First-principles data

Task: estimate the r²SCAN+rVV10 result for Zn<sub>4</sub>BeS<sub>5</sub> (I-4m2, tetragonal).
Answer: total magnetic moment 0.00 μB per formula unit